DFT results

## P1 Pt1 S1 in Pbcn
r2SCAN+rVV10 results
first-neighbor distance r(P–S): 2.13 Å
first-neighbor distance r(Pt–P): 2.27 Å

## Ge1 Li2 S4 Sn1 in Cm, (100) in-plane biaxial strain of -1.5%, no out-of-plane cell relaxation
LAK results
E(ε) − E(0): 3.279 meV atom⁻¹
average in-plane stress (tensile positive): -1.571 GPa

## Ag1 Tb1 Te2 in P-42<sub>1</sub>m
r2SCANh results
magnetic moment per atom: 0.0 Bohr magnetons per atom

## Cu3 La3 Zn8 in Immm
r2SCAN results
5d-projected local density of states at the Fermi level per eV per lanthanum atom: 1.28
4f-projected local density of states at the Fermi level per eV per lanthanum atom: 0.11
3d-projected local density of states at the Fermi level per eV per copper atom: 0.091
3d-projected local density of states at the Fermi level per eV per zinc atom: 0.011

## Al2 Ru3 Ti1 in Cmmm
HSE06 results
computed E<sub>gap</sub>: 0.0 eV

## In1 La2 Zn2 in P4/mbm
r2SCAN results
G-modulus: 25.4 GPa
Young's modulus of elasticity: 65.7 GPa
transverse contraction ratio: 0.29
calculated density: 6.78 g cm⁻³
modulus of hydrostatic compression: 51.8 GPa
universal elastic anisotropy index: 0.58

## CsW3Br3Cl4 in P-31c, at 300 K
r2SCAN+U+rVV10 results
lattice contribution to the thermal conductivity along a within one grain of size 100 nm: 0.28 W/(m·K)
lattice thermal conductivity κ<sub>L</sub> of an individual 100 nm crystallite along the b axis: 0.28 W/(m·K)
κ<sub>L</sub> ∥ c (within one 100 nm grain): 0.25 W/(m·K)

## Sc4HfCu5 in P4/mmm
r2SCAN results
Re(ε) at 633 nm: -2.5
imaginary dielectric function ε<sub>2</sub>(633 nm): 8.5

## Ag1 O2 Rb1 in Pmmm
SevenNet-l3i5+D3(BJ) (machine-learned potential) results
volume: 18 Å^3/atom

## Ca1 Ga6 Zn6 in Immm
r2SCAN results
C11: 76.8 GPa
C12: 63.6 GPa
C13: 55.7 GPa
C22: 100 GPa
C23: 59.4 GPa
C33: 99.8 GPa

## Mn2PtNi9 in P-3m1
PBEsol results
frequency of the lowest Γ-point optical mode (negative values denote imaginary frequencies): 102.5 cm-1

## Bi5 Li3 O24 P6 in P1
r2SCAN+rVV10 results
K<sub>0</sub>: 59 GPa

## PtCuGa4 in P4/mmm, (101) surface, 6.7 Å film
r2SCAN+SOC results
remark: doubtful: it includes the strain energy of another functional's geometry
surface energy: 1.0 J/m^2

## La2 Ni2 Te1 in P-6m2
r2SCAN+rVV10 results
plasma energy ħω_p: 2.20 eV
rms Fermi velocity ⟨v_F²⟩^(1/2): 2.26 ×10⁵ m/s
ρλ: 24.6 ×10⁻¹⁶ Ω m²
minimum unscreened plasma frequency: 1.27 eV
Drude plasma energy (maximum over directions): 2.54 eV
ρλ product along the best axis: 19.1 ×10⁻¹⁶ Ω m²

## Ba2PdAl3 in P63/mmc
r2SCAN results
Re(ε) at 633 nm: 2.0
imaginary dielectric function ε<sub>2</sub>(633 nm): 15

## Ge5 Mo1 Rh4 in P4/mmm
PBEsol results
electronic DOS in a window of about ±0.2 eV centered on the Fermi energy: 0.661 states/eV per atom
shear modulus (VRH average): 30.15 GPa
Hill-averaged Young's modulus: 86.16 GPa
second-order elastic constant C<sub>11</sub>: 235.9 GPa
second-order elastic constant C<sub>12</sub>: 222.0 GPa
second-order elastic constant C<sub>13</sub>: 142.8 GPa

## CrSb3(PO4)6 in R3
HSE06 results
maximum absolute local magnetic moment on Cr (atomic-sphere integration): 2.45 Bohr magnetons

## Ba2 La2 Mn4 O11 in Cmmm
r2SCAN+U results
phonon contribution to the Helmholtz free energy (T = 50 K): 55 meV atom⁻¹
phonon contribution to the Helmholtz free energy (T = 100 K): 53 meV atom⁻¹
phonon contribution to the Helmholtz free energy (T = 200 K): 42 meV atom⁻¹
phonon contribution to the Helmholtz free energy (T = 298 K): 23 meV atom⁻¹
phonon contribution to the Helmholtz free energy (T = 600 K): -74 meV atom⁻¹
phonon contribution to the Helmholtz free energy (T = 1000 K): -260 meV atom⁻¹

## C2 O6 Pt1 Yb1 in P-1
r2SCAN results
electronic density of states at the Fermi level N(E<sub>F</sub>): 0.48 per eV per atom

## Br6 H8 N2 Re1 in Fm-3m
r2SCAN+rVV10 results
E(VB) − E(VB−1) in the spin channel of the valence-band maximum: 0.18 eV

## Co1 O3 V1 in P-1
r2SCAN+U results
hole effective mass m<sub>h</sub>* at 17° to the [1−11] axis: 9.6 m₀
effective mass of holes at 17° to the b-axis: 20 m₀

## Cr1 Cu1 Ga2 Rh4 in P4/mmm
r2SCAN results
lattice parameter a: 4.204 Å
lattice constant c: 6.008 Å
calculated density: 10.43 g cm⁻³
average distance from each atom to its closest neighbor: 2.582 Å
shortest Cu–neighbor distance in the first coordination shell: 2.586 Å
longest Cu–neighbour distance in the first coordination sphere: 2.586 Å

## Al2 La3 Si4 in C2/m
r2SCAN results
number of electrons in occupied 3p states per Si atom: 2.8
barycentre of the filled part of the Si 3p band referenced to the Fermi energy: -3.57 eV

## Cu2 La2 O5 in P4<sub>2</sub>/m, evaluated at temperature T = 300 K
r2SCAN results
lattice heat conductivity: 6.7 W/(m·K)
lattice thermal conductivity without isotope scattering: 6.7 W/(m·K)
lattice contribution to the thermal conductivity with 100 nm grains: 4.2 W/(m·K)
lattice component of thermal diffusivity: 2.6 mm²/s
C<sub>V</sub>: 2.56 MJ/(m³ K)
anharmonic phonon line width in % of frequency (heat-capacity-weighted average): 1.9